Computed values

MoGdBa2O6 in C2/m, No. 12 by r2SCAN+U -> volumetric mass density 6.83 g/cc, energy above the convex hull of competing phases -25 meV per atom
Be2Li3O2F3 in P-3m1, No. 164 by r2SCAN meta-GGA -> volumetric mass density 2.86 g/cc, energy above the convex hull of competing phases 43 meV per atom, cohesive energy of the solid 5.12 eV atom⁻¹
CuAu7 in R3m by r2SCAN meta-GGA -> volumetric mass density 17.54 g/cc, energy above the convex hull of competing phases 56 meV per atom, N(E_F) 0.34 per eV per atom
NbCs2SbO6 in P2_1/m, No. 11 by r2SCAN meta-GGA -> volumetric mass density 4.73 g/cc, energy above the convex hull of competing phases 24 meV per atom, cohesive energy of the solid 4.93 eV atom⁻¹